Calculated properties

CaMn(PO4)2 (space group No. 12) by r2SCAN+U => Mn NQCC (absolute value) 32.0 MHz, highest Mn NQR frequency 9.58 MHz, Vzz at the P nucleus -3.04 ×10²¹ V/m², EFG asymmetry (P) 0.05
K2PbSSe (space group No. 11) by r2SCANh+SOC => calculated bandgap 1.7 eV
rubidium silver rhodium hydride (Rb2AgRhH6) (space group No. 164), -4.5% biaxial strain in the (0001) plane, other dimensions held by PBEsol => lowest zone-center optical phonon frequency (negative if imaginary) 39.85 cm^-1, average electronic part of the relative permittivity 4.000, directionally averaged long-wavelength refractive index 2.000, extraordinary minus ordinary refractive index 0.482
TaVRhIr (space group I-4m2) by r²SCAN => Re εr at 633 nm wavelength 7.0, imaginary part of the dielectric function at 633 nm 28
tetragonal CoPt(001) grown on TiO2(112) (I4_1/amd) by r2SCAN+rVV10 (remark: this method failed a lab check: work of separation) => work of separation per unit area 1.59 J/m^2
PrHo3S6 (space group P21/m), F on S's site, site 2e at 0.48 0.25 0.11 by r2SCAN with HSE06 band edges (remark: further charges may be stable; 4f levels left out) => (+/0) charge transition level above the VBM 1.75 eV, (+/0) charge transition level below the CBM 0.04 eV
sodium titanium oxide (Na2TiO3) (space group No. 15), (001) surface plane, 7.5 Å film by HSE12s => VBM depth below vacuum 6.3 eV
manganese cobalt antimonide (Mn3Co4Sb) (space group No. 139) by r2SCAN with spin–orbit coupling => orbital moment of Co for a-axis magnetisation 0.027 μ_B
junction between Ge0.03125Si0.96875 and Ge0.15625Si0.84375, coherently strained to (001)-oriented Si by HSE06 with spin–orbit coupling => conduction-band edge of Ge0.15625Si0.84375 above that of Ge0.03125Si0.96875 0.034 eV, valence-band edge of Ge0.03125Si0.96875 above that of Ge0.15625Si0.84375 -0.130 eV, calculated energy gap of Ge0.03125Si0.96875 1.097 eV, calculated energy gap of Ge0.15625Si0.84375 1.001 eV
bismuthinite (Bi2S3) (space group Pnma), on the r2SCAN+rVV10 structure by B3LYP => calculated bandgap 2.4 eV [experiment: band gap = 1.3 eV (298 K)]
PdPtBi2Sb2 (space group P21) by r²SCAN => ΔEf -0.3 eV/atom
NaGdMo2O8 (space group I-4) by r²SCAN => ΔEf -2.6 eV/atom
Sc2V2GeSi (space group No. 99), Ga on the Ge site (Ga_{Ge}), 1 in 4 by r2SCAN+D3(BJ)-ATM => mean density of states in a window of roughly ±0.4 eV centred on EF 0.651 states/eV per atom, spin polarization near the Fermi level 14.83 %, total spin moment per cell 4.107 μ_B, maximum local spin moment 0.245 μ_B
strontium zinc oxide (Sr3ZnO) (space group No. 221) by Meep, on r2SCAN => 248 nm extinction ratio as a wire-grid polarizer 10.9 dB, wire-grid transmittance T at λ = 248 nm 37 %
V3B2 (space group P4/mbm) by r²SCAN => ħω_max 96 meV
Zn2GaSbO6 (space group No. 146) by r²SCAN => splitting of the top two valence bands 0.00 eV
CdTe0.743S0.257 (space group F-43m), random alloy by r2SCAN+rVV10 => ΔEf -0.6 eV/atom
PtSiS (space group No. 29) by HSE06 => net spin moment 0.0 μB/atom
rock salt zirconium(IV) carbide, (100) surface plane, outermost layer ZrC, subsurface ZrC by r²SCAN => γ_surf 1.7 J/m^2 [experiment: ZrC (Fm-3m): mean surface energy = 0.9 J/m²]
indium gallium fluoride (In5GaF8) (space group No. 82), electrons by HSE06 with spin–orbit coupling => Seebeck coefficient S at T = 900 K and doping concentration 1e+18 cm⁻³ -680 μV K⁻¹, Seebeck coefficient S at T = 900 K and doping concentration 1e+19 cm⁻³ -482 μV K⁻¹, Seebeck coefficient S at T = 900 K and doping concentration 1e+20 cm⁻³ -286 μV K⁻¹, Seebeck coefficient S at T = 900 K and doping concentration 1e+21 cm⁻³ -102 μV K⁻¹
iron nickel germanide (Fe8Ni2Ge) (space group No. 12) by r2SCAN with spin–orbit coupling => orbital moment μL of Ni for b-axis magnetisation 0.059 μ_B
La6O6SeS2 (space group No. 162) by r²SCAN => me* 0.93 m_0
URu2Si2 (space group I4/mmm) by r²SCAN => N(EF) with SOC 0.57 per eV per atom
bismuth gallium oxide (Bi3GaO6) (space group No. 36) by r2SCAN shifted to the HSE06 gap => long-wavelength refractive index 2.31, ε_inf 5.36, refractive index at 589 nm 2.42, Δn(λ → ∞) 0.045, birefringence at 589 nm 0.048, Vd 17